First-principles data

formula; space group; theory; mean distance from Se to its 3 nearest neighbours [Å]
Ge2PtSe6; C2/m, monoclinic; r²SCAN+rVV10; 2.537